Computed values

Formula & Symmetry & System & Theory & Result \\
\hline
Rb2AgCrSe4 & Fddd & - & r2SCAN+rVV10 & Ag local moment -0.03 Bohr magnetons; Cr local moment 1.46 Bohr magnetons; Se local moment -0.08 Bohr magnetons \\
monoclinic MoFePt$_{4}$ & C2/m, #12 & - & r²SCAN & bulk modulus 260 GPa \\
LaCoAs & I41md & on the lattice of LaRhAs & HISS & magnetic moment per atom 0.33 Bohr magnetons per atom \\
orthorhombic RbTl$_{4}$Br$_{2}$Cl$_{3}$ & Immm, #71 & - & r2SCAN+rVV10 & Tl–Cl nearest-neighbor distance 3.19 angstrom; Rb–Cl nearest-neighbor distance 3.24 angstrom; Tl–Br nearest-neighbor distance 3.25 angstrom \\